Computed values

| compound | symmetry | case | method | result |
|---|---|---|---|---|
| KIrS2 | R3m | +1.5% uniaxial strain along [0001] | PBEsol+SOC | lowest zone-center optical phonon frequency (negative if imaginary) 99.74 1/cm |
| scandium monotelluride | P6₃/mmc | at 3 GPa | HSE06 hybrid DFT | lowest zone-center optical phonon frequency (negative if imaginary) 81.22 1/cm |
| Cu7Si | Fm-3m | +1% uniaxial strain along [110] | DFT-LDA | lowest zone-center optical phonon frequency (negative if imaginary) 92.61 1/cm |
| CsK₂InCl₄ | P2/m | - | DFT (PBEsol) | lowest zone-center optical phonon frequency (negative if imaginary) 15.89 1/cm; average high-frequency dielectric constant 2.949; directionally averaged long-wavelength refractive index 1.717 |
| Y3Zn2Al | P4/mmm | - | HSE06 hybrid DFT | lowest zone-center optical phonon frequency (negative if imaginary) 91.26 1/cm |
| cubic zirconium(IV) carbide | - | -2% uniaxial strain along [111] | HSE06 hybrid DFT | lowest zone-center optical phonon frequency (negative if imaginary) 395.9 1/cm |
| FrTl₂NbS₄ | I4̄2m | - | PET-MAD-S 1.6+D3(BJ) (machine-learned potential) | lowest zone-center optical phonon frequency (negative if imaginary) -25.12 1/cm |
| CaZnSi | P4/nmm | - | DFT-LDA | lowest zone-center optical phonon frequency (negative if imaginary) 114.7 1/cm |